Calculated properties

According to r2SCAN+U, pyrochlore Tm₂Mn₂O₇ has a Curie temperature without 4f moments of 55 K, a mean field temperature without 4f moments of 91 K, a Curie Weiss temperature without 4f moments of 91 K, a magnon bandwidth of 22 meV, a spin wave stiffness of 26 meV Å² and an exchange stiffness of 0.54 pJ/m.